1. Ba1 F1 H1 (P4/nmm), compare: mixture: LDA LDA equilibrium volume 16.13 Å3/atom, E_form calculated within the LDA -2.335 eV atom⁻¹